{"formula": "monoclinic RbTiSe₂", "sg": "C2/c", "xc": "PBEsol+DMFT", "electronic specific heat coefficient [mJ/(mol K²)]": 24.340}